Within DFT-PBEsol, Al3Zn5P4 (space group Cm) is found to have an average distance between Al and its 6 nearest neighbours of 2.703 Å and an average distance between Zn and its 6 nearest neighbours of 2.626 Å.